| Formula | Space group | Theory | Calculated direct band gap [eV] |
|---|---|---|---|
| C₂₂H₂₂CoN₈O₆S₂ | P1̄ | HSE | 3.60 |